{"formula": "MgCdCoAs2O8", "sg": "P1", "xc": "HLE17", "largest local magnetic moment (spin contribution) [μB]": 2.663}
{"formula": "Ag2PdCoF6", "sg": "P-1", "case": "(110) slab, 9.6 Å film", "xc": "DFT-PBEsol", "largest local magnetic moment (spin contribution) [μB]": 2.827}
{"formula": "Ta4MoWO12", "sg": "C2/m", "xc": "HSEsol", "largest local magnetic moment (spin contribution) [μB]": 1.994}
{"formula": "europium polonide (EuPo)", "sg": "Fm-3m", "xc": "hybrid DFT (HSE06)", "largest local magnetic moment (spin contribution) [μB]": 6.736}